Computed values

| formula | space group | system | functional | remark | result |
|---|---|---|---|---|---|
| intermetallic TaNb12Au3 | Pmmm, #47 | - | DFT-r2SCAN | - | optical dielectric constant (real part, 633 nm) -8.6; absorptive part ε2 of the complex permittivity for 633 nm light 31 |
| orthorhombic BaZn2As2 | - | - | DFT-r2SCAN | - | hole Fröhlich polaron binding energy 12 meV; Fröhlich polaron binding energy Ep (electron) 13 meV |
| F-43m GaN(110) on F-43m BP(110) | - | - | r²SCAN+rVV10 | - | ideal work of separation 4.09 J m⁻²; smallest cross-interface atomic separation 1.58 angstrom; interface dipole -1.39 eV |
| Sr2Bi2O7 (strontium bismuth oxide) | Imma, #74 | point defect Bi_Sr, site 4a at 0 0 0 | r²SCAN with HSE06 band edges | - | donor ionization energy (1+/0) 0.01 eV |
| α-Bi2Ti4O11 | - | point defect Sn_Bi | r²SCAN, against HSE06's band edges | - | donor ionization energy 1.57 eV; acceptor CTL w.r.t. VBM 2.03 eV; depth of the deepest CTL from the closest band edge 1.57 eV |
| P-3m1 Ag2F(10-10) on P4/nmm LaCuOS(101) | - | - | r²SCAN+rVV10 | - | smallest cross-interface atomic separation 2.24 angstrom; interface dipole 2.22 eV |
| Cs2ReClF5 | I4mm, #107 | - | DFT-r2SCAN | - | 5p orbital population per Cs atom (occupied states) 6.0; cesium 5p band centre (filled states only, valence band top at zero) -7.73 eV; 5d orbital population per Re atom (occupied states) 4.5; rhenium 5d band centre (filled states only, valence band top at zero) -3.41 eV; 3p orbital population per Cl atom (occupied states) 5.5; chlorine 3p band centre (filled states only, valence band top at zero) -3.24 eV |
| Cu2B2SeS3 | C2, #5 | point defect S_B, in the growth that favours it most | r²SCAN with HSE06 band edges | further charges may be stable | defect formation energy E^f for a mid-gap Fermi level 3.84 eV |
| Ba3AsN | C2/m, #12 | - | r²SCAN with spin–orbit coupling | - | 600 K intrinsic carrier concentration 3.1e+14 cm^-3; 900 K intrinsic carrier concentration 4.2e+16 cm^-3 |
| Sc2FeRu3C2P2 | Cm, #8 | +1.6% biaxial strain in the (100) plane | DFT-r2SCAN | - | mean density of states in a window of roughly ±0.2 eV centred on EF 0.375 states/eV per atom; ΔE vs. the undeformed cell 5.571 meV per atom; avg. in-plane stress (+ = tension) 4.302 GPa |
| BaSrMgP2 (barium strontium magnesium phosphide) | Cmc2_1, #36 | - | r²SCAN with spin–orbit coupling | - | intrinsic conductivity per unit relaxation time (σ/τ) at T = 900 K 0.0019 ×10¹⁸ per Ω m s |
| intermetallic La3AgAu | Cmcm, #63 | - | DFT-r2SCAN | - | V/N 29.7 Å^3/atom |
| AlN (aluminum nitride) | - | point defect Ge_Al, in the growth that favours it most | r²SCAN with HSE06 band edges | - | defect formation energy ΔHD,q (q = +1, EF = EV) -1.93 eV; defect formation energy ΔHD,q (q = -1, EF = EV) 7.65 eV; defect formation energy ΔHD,q (q = -2, EF = EV) 13.56 eV; defect formation energy ΔHD,q (q = -3, EF = EV) 19.64 eV |
| GaCr2Se4 (gallium chromium selenide) | Fd-3m, #227 | - | r²SCAN with spin–orbit coupling | - | m_orb(Cr) for M ∥ a -0.007 μ_B; m_orb(Se) for M ∥ a 0.003 μ_B |
| BaYAgS3 (barium yttrium silver sulfide) | Cmcm, #63 | - | DFT-r2SCAN | - | √⟨u_a²⟩ of Y at 298 K 0.083 angstrom; r.m.s. amplitude of vibration of yttrium parallel to the b axis at 298 K 0.098 angstrom; root-mean-square displacement of yttrium along the c axis at 298 K 0.083 angstrom; √⟨u_a²⟩ of S at 298 K 0.094 angstrom; r.m.s. amplitude of vibration of sulfur parallel to the b axis at 298 K 0.098 angstrom; root-mean-square displacement of sulfur along the c axis at 298 K 0.097 angstrom |
| intermetallic Y2ZrRh2 | Immm, #71 | - | DFT-r2SCAN | - | unscreened Drude ħω_p 3.40 eV; minimum Drude plasma frequency over polarization directions 2.37 eV; lowest-energy plasmon 13.88 eV; −ε1/ε2 at 633 nm 0.11; total solar absorptance of an opaque surface 40 %; luminous transmittance of a 10 nm thick film 24 % |